DFT results

Al2CoCuPt in No. 8 by GGA-PBEsol => unit cell volume 141.5 Å³, number of atoms in the cell 10
LaScO3 in P3m1 by DFT-LDA => unit cell volume 66.29 Å³, number of formula units Z 1, volume per atom 13.26 Å³